## NiFeS4 [P21/c, monoclinic]
r²SCAN results
magnetic moment per formula unit: 0.00 μB

## LiAuSi [F-43m, cubic]
r²SCAN results
total magnetic moment: 0.00 μB/formula unit

## Gd2TaNbO8 [P2, monoclinic]
HSE03 results
remark: another spin order may be lower
total magnetic moment: 14.00 μB per formula unit

## NaLi3Pt2Bi2 [R3m, rhombohedral]
r²SCAN results
total spin moment: 0.00 μB per formula unit

## CsMnWCl7 [P42/mmc, tetragonal]
r²SCAN+rVV10 results
total magnetic moment per formula unit: 0.00 μB

## A15 triniobium aluminide
PBEsol results
total spin moment: 0.00 μB/formula unit

## VSeS [Pm, monoclinic]
HSE06+D3(BJ) results
remark: another spin order may be lower
net magnetisation per formula unit: 1.06 μB

## DyFeO3 [Pnma]
r²SCAN results
remark: 4f moments left out
total magnetic moment per formula unit: 0.00 μB

## La6Co13Sn [I4/mcm, tetragonal]
r²SCAN results
magnetic moment: 20.84 μB per formula unit

## Li4Ta4Co4NiGe5 [I-4, tetragonal]
r²SCAN results
total spin moment: 0.00 μB per formula unit

## Zr4O6(OH)4·H2O [C2/c]
r²SCAN results
magnetic moment per formula unit: 0.00 μB

## HfVSe2Te2 [P3m1]
rev-vdW-DF2 results
remark: another spin order may be lower
magnetic moment per formula unit: 1.16 μB

## NdRh2As [Cmcm, orthorhombic]
r²SCAN results
remark: 4f moments left out
magnetic moment: 0.00 μB/formula unit

## UAu2 [P6/mmm, hexagonal]
PBEsol+SOC results
remark: not the ground state
total magnetic moment: 1.99 μB/formula unit

## Li2MgF4 [Imma]
r²SCAN results
magnetic moment: 0.00 μB/formula unit

## Sc3AgO [I4/mcm, tetragonal]
r²SCAN results
total magnetic moment: 0.00 μB per formula unit

## NaSrFe2O6 [Fm-3m, cubic]
r²SCAN results
magnetic moment: 7.76 μB per formula unit

## YOCl (yttrium oxychloride) [R-3m, rhombohedral]
r²SCAN+D4 results
net magnetic moment: 0.00 μB per formula unit

## Pt2SeS [P-4m2, tetragonal]
HSE06 results
total magnetic moment: 0.00 μB per formula unit

## Cs2SrMgH6 [Fm-3m, cubic]
r²SCAN results
magnetic moment: 0.00 μB/formula unit

## LiNi4As2 [P42/mnm, tetragonal]
r²SCAN results
net magnetic moment: 0.00 μB/formula unit

## ZnTe (zinc telluride) [Pm-3n, cubic]
r²SCAN+rVV10 results
total spin moment: 0.00 μB per formula unit

## ScIn2CrO6 [R3]
r²SCAN+U results
total spin moment per formula unit: 0.00 μB

## 413 MAX phase AlTi4N3
PBEsol results
magnetic moment per formula unit: 0.00 μB